formula	symmetry	method	remark	enthalpy of formation [eV atom⁻¹]	measured
Hg₅AgLa	P4/mmm, No. 123	DFT (r2SCAN)	-	-0.28	-
Ni7Pt	Fm-3m	DFT (r2SCAN)	-	-0.04	-
Li2Mn2Si4O11	P-1	r2SCAN+U	-	-2.80	-
Mn₄RbO₈	C2/m, No. 12	r2SCAN+U	-	-1.95	-
TiZr₂TaN₂	Amm2, No. 38	DFT (r2SCAN)	-	-1.28	-
Pt₂UGe₂	I4/mmm, No. 139	PET-OMat-S (machine-learned potential)	-	-0.46	-
HfSn₂GeN₄	Cm, No. 8	DFT (r2SCAN)	doubtful: two programs disagree under PBEsol	-0.41	-
Al₃Cu₂Ca₄	C2/m, No. 12	DFT (r2SCAN)	-	-0.21	-
beta′-molybdic anhydride	P2₁/c, No. 14	DFT (r2SCAN)	-	-2.07	MoO3 (orthorhombic MoO3 type, Pnma): formation enthalpy = -180.3 kcal/mol (298 K)
CeS₂Cl₅	P1, No. 1	r2SCAN+rVV10	-	-1.44	-
Pt₂CsS₃	R3̄m, No. 166	r2SCAN+rVV10	-	-0.82	-
TiGeTe₆	C2/m, No. 12	r2SCAN+rVV10	-	-0.34	-
Ga₄SrO₇	C2/c, No. 15	hybrid DFT (HSE06)	doubtful: it includes the strain energy of another functional's geometry	-2.19	-
Mo2ReSnS8	Pm	rVV10	-	-0.52	-
Cd₄Cu₂Sr₉O₁₄	C2/m, No. 12	hybrid DFT (HSE06)	-	-2.02	-
PbSrCu₂Lu₂S₆	Amm2, No. 38	r2SCAN+rVV10	-	-1.68	-
InRbCs₂F₆	Fm3̄m, No. 225	DFT-PBEsol	-	-2.74	-
Ti2Fe3Sb	P-3m1	DFT (r2SCAN)	-	-0.17	-
La₂Sc	I4/mmm, No. 139	hybrid DFT (HSE06)	doubtful: it includes the strain energy of another functional's geometry	0.11	-
Pt₂NiMg	Cmmm, No. 65	DFT (r2SCAN)	-	-0.50	-
AlPtTa	Imma, No. 74	DFT-PBEsol	-	-0.68	-
Li4CaSc3	Cmmm	DFT-PBEsol	-	0.22	-
Al3GaN2As2	Cmm2	PET-OMat-S (machine-learned potential)	-	-0.49	-
Sn₈Zn₁₆CuSi₈P₃₁	P1, No. 1	DFT (r2SCAN)	-	-0.29	-